Computed values

Formula; System; Theory; Remark; Specific surface energy [J m-2]; measured
Bi-I (11-20) surface; 13.6-Å-thick slab; optB86b-vdW; doubtful: it includes the strain energy of another functional's geometry; 0.58; Bi (phase not stated): mean surface energy = 0.55 J/m² (523 K, approximate value)